Simulation summary

Cu3NaTe2 (R-3m, No. 166), conduction electrons
functional: HSE06+SOC
Seebeck coefficient (1e+18 cm⁻³ doping, 900 K): -461 uV/K
Seebeck coefficient (1e+19 cm⁻³ doping, 900 K): -299 uV/K
Seebeck coefficient (1e+20 cm⁻³ doping, 900 K): -198 uV/K

GeV3C3Sn (Amm2, No. 38)
functional: HSE06
volume per atom: 14.5 Å³/atom

Ca6N3H2I (P-3m1, No. 164)
functional: r2SCAN
average Bader volume of Ca: 13.9 Å3
average Bader volume of N: 21.4 Å3
average Bader volume of H: 16.5 Å3
average Bader volume of I: 37.7 Å3

GaZn3Pt4Sr2 (P-4m2, No. 115)
functional: r2SCAN
CIE 1976 lightness: 83
colour parameter a*: -2
yellowness (b*): 9
CIELAB chroma C*: 9

AlRuHf4C2 (P-6m2, No. 187)
functional: LDA
volume per atom: 15.2 Å³/atom

Al2ZnSe4 (I-42m, No. 121), under biaxial strain of -2% in the (110) plane
functional: HSE06
lowest zone-centre optic mode frequency (negative when imaginary): 90.32 cm⁻¹

NiAs-type NbS (P6_3/mmc, No. 194), (11-20) face, t_film = 8.1 Å
functional: SG4
electronic density of states near the Fermi level (within about 0.2 eV): 0.816 states/eV per atom

wurtzite-stannite MnCu2SiSe4
functional: r²SCAN and HSE06
remark: signs depend on the cell's orientation
piezoelectric modulus d15: 0.0 pC/N
piezoelectric modulus d24: 1.7 pC/N
piezoelectric modulus d31: 1.6 pC/N
piezoelectric modulus d32: 1.1 pC/N
piezoelectric modulus d33: -2.4 pC/N

GaCuPt6 (Fm-3m, No. 225)
functional: PBEsol+SOC
intraband plasma frequency Ωp: 4.1 eV
Fermi-surface rms of the electron group velocity: 0.29 ×10⁶ m/s
ω_log: 11 meV
coupling-weighted RMS phonon energy: 13 meV
λ⟨(ħω)²⟩: 100 meV²
energy below which phonons contribute 50% of the EPC constant λ: 12 meV

La2Pt4Ga3Si (P-4m2)
functional: r2SCAN
volume per atom: 19.2 Å³/atom

GaAl2BN4 (P3m1)
functional: HSE06
volume per atom: 9.5 Å³/atom

film of tantalum trialuminide on gallium nitride (10-10)
functional: r²SCAN with HSE06 band edges
remark: this method failed its lab check
electron injection barrier: 0.84 eV
hole injection barrier: 2.31 eV

Ga2SrP2 (P6_3/mmc, No. 194), in the SrAl2P2 lattice
functional: GW (G0W0 from r²SCAN)
calculated band gap: 0.90 eV

Rh6Fe5Cr (Immm, No. 71)
functional: r²SCAN+SOC
spin contribution to the magnetization: 1.33 T

AlNb4GeC2 (P-6m2, No. 187), neutral Nb vacancy (V_{Nb}) (site 2 of 2), 32-atom supercell
functional: HSE06
electronic density of states near the Fermi level (within about 0.4 eV): 0.369 states/eV per atom

Al4SnO7 (Pmn21), interstitial Al
functional: r²SCAN with HSE06 band edges
remark: further charges may be stable
spectral width of the emission at T = 300 K (h⁺ capture, initial q = +1): 0.64 eV

RhPd4In5 (P4/mmm)
functional: r2SCAN
volume per atom: 17.2 Å³/atom

Y2Sb (I4/mmm, No. 139)
functional: r²SCAN+rVV10
absorptive part of the interband relative permittivity at 0.5 eV: 30
absorptive part of the interband relative permittivity at 0.75 eV: 21
absorptive part of the interband relative permittivity at 1 eV: 20
absorptive part of the interband relative permittivity at 1.25 eV: 14
absorptive part of the interband relative permittivity at 1.5 eV: 12
absorptive part of the interband relative permittivity at 2 eV: 9.0

Ga7Rh12Ca5 (R-3m, No. 166)
functional: r2SCAN
PDOS(EF) of calcium 3d orbitals per eV per atom of Ca: 0.20
PDOS(EF) of rhodium 4d orbitals per eV per atom of Rh: 0.69
PDOS(EF) of gallium 4s orbitals per eV per atom of Ga: 0.064
PDOS(EF) of gallium 4p orbitals per eV per atom of Ga: 0.34

MnP2F12 (P-1, No. 2)
functional: r²SCAN+U+rVV10
remark: without LO-TO splitting
highest Γ-point phonon frequency: 938 cm⁻¹

luzonite-type InGa3P4 (P-43m), Mg on In's site
functional: HSE06
(0/−1) defect level above the top of the valence band: 0.06 eV
(0/−1) defect level below the bottom of the conduction band: 1.99 eV

Al2AuTi3 (P4/mmm, No. 123)
functional: MACE-MPA-0 (machine-learned potential)
lowest zone-centre optic mode frequency (negative when imaginary): 78.12 cm⁻¹

SnTi2O6 (P-31m, No. 162)
functional: PBEsol
elastic stiffness coefficient c13: 144.0 GPa
elastic stiffness coefficient c33: 274.4 GPa
elastic stiffness coefficient c44: 123.8 GPa
VRH Poisson's ratio: 0.275
longitudinal sound velocity vl (polycrystalline): 8.195 km/s
polycrystalline transverse sound velocity: 4.567 km/s

MoWSnS6 (Cm, No. 8), uniaxial [010] strain of +2%, laterally clamped
functional: MACE-MPA-0+D3(BJ) (machine-learned potential)
lowest zone-centre optic mode frequency (negative when imaginary): 44.82 cm⁻¹

Pr3OsI3 (P21/m)
functional: HSE06
remark: 4f levels left out
calculated minimum direct band gap: 0.45 eV
calculated fundamental gap including spin–orbit effects: 0.40 eV
calculated direct band gap with SOC: 0.40 eV

Ga5Cu3P2Se6 (I-43m, No. 217)
functional: HSE06
calculated band gap: 1.48 eV

cubic BaF2 (Fm-3m), at 300 K
functional: r2SCAN
median heat-carrier MFP: 50 nm
median group velocity of heat-carrying phonons: 2.3 km/s
median lifetime of heat-carrying phonons: 17 ps

Rb3SbO4 (I-42m)
functional: r²SCAN+SOC
valence-band spin splitting: 0.00 meV
conduction-electron spin splitting: 0.00 meV

Mn2Nd2BaO7 (I4/mmm, No. 139)
functional: r²SCAN+U
elastic stiffness constant C11: 258 GPa
elastic stiffness constant C12: 90.7 GPa
elastic stiffness constant C13: 122 GPa
elastic stiffness constant C33: 241 GPa
elastic stiffness constant C44: 85.8 GPa
elastic stiffness constant C66: 84.6 GPa

ordered Hf0.5Zr1.5C (R-3m, No. 166)
functional: r2SCAN
E_form: -0.75 eV/atom

BiV2SbO8 (C2)
functional: r2SCAN
electronic contribution to the dielectric constant from r2SCAN: 4.36

Ni4CuLa5Sr5O20 (P1, No. 1)
functional: HSE06
highest Ni on-site moment magnitude within atom-centered spheres: 1.37 μB
highest Cu on-site moment magnitude within atom-centered spheres: 0.96 μB
highest O on-site moment magnitude within atom-centered spheres: 0.18 μB